Q: What does r²SCAN+rVV10 give for Au3 Rb2 in #71?
A: The share of sunlight that a flat surface absorbs is 57 %, the plasmonic quality −ε1/ε2 at 1064 nm is 0.00, the reflectance at 1064 nm is 29 %, the transmittance of daylight through a film 10 nm thick is 42 % and the contrast of the reflectance between polarisations at 1064 nm is 36 points.

Task: estimate the PET-OMat-S (machine-learned potential) result for Ru3Al in Immm.
Answer: lowest optical phonon at the zone centre (negative if imaginary) 17.57 cm⁻¹